We ran GGA-PBEsol on AuIn2Cu2Sb (R-3m, #166) and found that its second-order elastic constant C33 is 91.20 GPa, its second-order elastic constant C44 is 25.32 GPa, its direction-averaged ωp is 6.804 eV, its free-carrier plasma energy in the ab plane is 6.920 eV, its ħω_p,c is 6.566 eV and its product of resistivity and electron mean free path, averaged over directions is 11.44 10⁻¹⁶ Ω m².